Computed values

At the r2SCAN meta-GGA level, monoclinic CuAgAuZn3 (P21/m, #11) shows a spectral extent of optical hyperbolicity of 0.00 eV and an average imaginary part of the interband relative permittivity (800–2500 nm) of 25.